Simulation summary

Crystal; Symmetry; Functional; Layer strain when freed [%]; Layer spacing in the crystal [Å]; Shortest contact between layers [Å]
Pr2GeBrCl; P3m1; r²SCAN+rVV10; -0.4; 9.49; 3.74
HfNbS4; C2/m; r²SCAN+rVV10; 0.0; 5.89; 3.52
Hf3Se2; I4/mmm; r²SCAN+rVV10; -0.2; 8.41; 3.70